First-principles data

In3AsSe3 in Cmc21, #36 by r²SCAN+rVV10 => cell volume V 797.2 Å³, number of formula units Z 4